With HSE06, we obtain for SnTi<sub>3</sub> (space group Pm-3m) (+1% uniaxial strain along [111]) (remark: doubtful) a mean Fermi velocity of 2.225 10⁵ m/s. With WC, we obtain for Ba3Ca (space group Fm-3m) (remark: doubtful) a mean Fermi velocity of 1.940 10⁵ m/s. Calculations on Au3Cu (space group Pm-3m) with SCAN yield a mean Fermi velocity of 8.354 10⁵ m/s. With LDA, we obtain for PtIrScMg (space group F-43m) a mean Fermi velocity of 4.473 10⁵ m/s.